Calculated properties

[r2SCAN+rVV10 shifted to the HSE06 gap] Pb3O2I2 (Pnma): refractive index at long wavelengths = 2.43, electronic permittivity = 5.89, refractive index at 589 nm = 2.60, birefringence at long wavelengths = 0.031, birefringence at 589 nm = 0.048, Abbe number = 11
[r2SCAN+rVV10 shifted to the HSE06 gap] LiKSbCl6 (P-31c, trigonal): refractive index at long wavelengths = 1.82, electronic permittivity = 3.32, refractive index at 589 nm = 1.89, birefringence at long wavelengths = 0.029, birefringence at 589 nm = 0.046, onset of direct absorption at 1 per μm = 2.87 eV
[r2SCAN+rVV10 shifted to the HSE06 gap] SnIn2MgAs4 (I-42m, tetragonal): refractive index at long wavelengths = 3.24, electronic permittivity = 10.5, refractive index at 589 nm = 3.81, birefringence at long wavelengths = 0.020, birefringence at 589 nm = 0.053, onset of direct absorption at 1 per μm = 0.99 eV
[r2SCAN+rVV10 shifted to the HSE06 gap] C13H20N2O (P-1): refractive index at long wavelengths = 1.68, electronic permittivity = 2.82, refractive index at 589 nm = 1.70, birefringence at long wavelengths = 0.138, birefringence at 589 nm = 0.150, Abbe number = 43
[r2SCAN+rVV10 shifted to the HSE06 gap] neptunium(V) fluoride (I4/m, tetragonal): refractive index at long wavelengths = 1.62, electronic permittivity = 2.63, refractive index at 589 nm = 1.64, birefringence at long wavelengths = 0.138, birefringence at 589 nm = 0.144, Abbe number = 50
[r2SCAN+rVV10 shifted to the HSE06 gap] NpSrNa2Br8 (P2/m, monoclinic): refractive index at long wavelengths = 1.81, electronic permittivity = 3.29, refractive index at 589 nm = 1.89, birefringence at long wavelengths = 0.032, birefringence at 589 nm = 0.016, onset of direct absorption at 1 per μm = 2.35 eV
[r2SCAN+rVV10 shifted to the HSE06 gap] Rb2Cd2Te2S (C2/m): refractive index at long wavelengths = 2.32, electronic permittivity = 5.37, refractive index at 589 nm = 2.54, birefringence at long wavelengths = 0.102, birefringence at 589 nm = 0.180, onset of direct absorption at 1 per μm = 2.53 eV
[r2SCAN shifted to the HSE06 gap] Hg2CaCs3F9 (P-3m1, trigonal): refractive index at long wavelengths = 1.61, electronic permittivity = 2.58, refractive index at 589 nm = 1.62, birefringence at long wavelengths = 0.003, birefringence at 589 nm = 0.005, Abbe number = 44